- I4Cl [P1]: r²SCAN+rVV10 distance to the convex hull 40 meV/atom, cohesion energy 1.49 eV per atom, theoretical density 4.44 g/cm^3, formation energy per atom including spin-orbit coupling -0.072 eV per atom
- cubic HfO2(110) on top of tetragonal CdZnTe2(112) [zincblende (110)]: r²SCAN+rVV10 with HSE06 band edges VBM of HfO2 relative to CdZnTe2 -3.03 eV, CBM of HfO2 relative to CdZnTe2 0.87 eV
- Cu2CoSe3 [No. 9]: r²SCAN+rVV10 theoretical density 5.88 g/cm^3, energy relative to the most stable decomposition products 88 meV/atom, cohesion energy 3.76 eV per atom, density of states at the Fermi level 0.69 per eV per atom
- C26H8F4N4S2 [P21/c], at 0.5 GPa: r²SCAN+D3(BJ) (remark: doubtful) average electron effective mass 1.70 m0
- Hf10Ga6N [No. 162]: PET-MAD-S 1.6 (machine-learned potential) cell volume per atom 18.2 Å³ per atom
- Ca8NiAu2 [No. 12]: r2SCAN elastic tensor component C46 5.5 GPa
- Sc4Pd2NiZn [No. 166]: HSE06 (remark: doubtful: it includes the strain energy of another functional's geometry) heat of formation -0.74 eV per atom
- CoNi3Si4 [No. 6]: r2SCAN calculated bandgap 0.00 eV